Calculated properties

Cd₂Sn₃O₈ (space group C2/m) was studied in r2SCAN, where its avg. distance from Cd to its 5 NNs equals 2.305 Å.
CrB-type NbB (ε_biax = +4.5% in the (010) plane) was studied in HSE06 (remark: without LO-TO splitting), where its maximum zone-center phonon frequency (no LO-TO splitting) equals 538 cm-1.
Within r2SCAN+rVV10 with HSE06 band edges, Al incorporated on the Ge sublattice in orthorhombic GeS (space group Pnma) is found to have a free-to-bound emission linewidth at 300 K (hole capture in charge state -1) of 0.35 eV.
Within r2SCAN+U+rVV10, CsRbNiCl₄ (space group P2₁/m) is found to have an average Bader volume of Cs of 38.4 Å³, an average Bader volume of Rb of 26.6 Å³, an average Bader volume of Ni of 12.5 Å³ and an average Bader volume of Cl of 33.5 Å³.
ordered In₀.₂₅Ga₀.₇₅P₀.₂₅Sb₀.₇₅ (space group Amm2) was studied in r2SCAN, where its lowest Γ-point phonon frequency excluding acoustic modes (imaginary reported as negative) equals 31.18 cm-1, its mean κ_lat (T = 300 K) equals 8.771 W m⁻¹ K⁻¹ and its average κL at 300 K (isotopically pure) equals 8.863 W m⁻¹ K⁻¹.
Within r2SCAN with spin–orbit coupling, p-type transport in AgScHfS₄ (space group Imma) (remark: The undoped crystal's own electrons and holes change the coefficient by 10 μV/K or more up to 10¹⁸ per cm³ at 900 K, and the second set's often at heavier doping and lower temperature too. Those values hang on the gap, and on giving electrons and holes the same relaxation time. r2SCAN usually makes a gap too narrow. HSE06 gives these bands a gap of 1.55 eV) is found to have a thermopower S with 1e+18 carriers/cm³ at 900 K of 607 uV/K, a thermopower S with 1e+19 carriers/cm³ at 900 K of 492 uV/K, a thermopower S with 1e+20 carriers/cm³ at 900 K of 302 uV/K and a thermopower S with 1e+21 carriers/cm³ at 900 K of 134 uV/K.
Negative charge carriers (e⁻) in Rh2O3(II)-type Al₂O₃ was studied in r2SCAN with spin–orbit coupling, where its thermopower S with 1e+18 carriers/cm³ at 600 K equals -459 uV/K, its thermopower S with 1e+19 carriers/cm³ at 600 K equals -265 uV/K and its thermopower S with 1e+20 carriers/cm³ at 600 K equals -101 uV/K.
Sr2ZnAsP (space group Cmc21) (at 300 K) was studied in r2SCAN+rVV10, where its v_median of heat carriers along the axis of largest κ equals 2.1 km s⁻¹ and its median lifetime of phonons carrying heat along the best-conducting direction equals 7.5 ps.
Within r2SCAN, FePd₅Au₄ (space group P4/mmm) is found to have a Fe 3d orbital occupancy per atom of 6.4, an iron 3d band centre (filled states only, Fermi level at zero) of -3.88 eV, a Pd 4d orbital occupancy per atom of 9.4, a palladium 4d band centre (filled states only, Fermi level at zero) of -2.43 eV, an Au 5d orbital occupancy per atom of 9.7 and a gold 5d band centre (filled states only, Fermi level at zero) of -3.97 eV.
Within r2SCAN+rVV10, BaMgBiSb (space group I4/mmm) is found to have a closest Mg–Bi contact distance of 2.94 Å, a NN Sb–Sb separation of 3.25 Å and a closest Ba–Sb contact distance of 3.57 Å.
Within r2SCAN, thortveitite (Sc₂Si₂O₇) (space group C2/m) is found to have a minimum matching area on Si(001) within 2% lattice mismatch of 163 Å² and a misfit strain for the best simple lattice match to Si(001) of 17.9 %.
Within HSE06, Ge incorporated on the Al sublattice in 211 MAX phase V₂AlC (on 1 of 8 sublattice sites) is found to have a mean density of states in a window of roughly ±0.4 eV centred on EF of 0.393 states/eV per atom.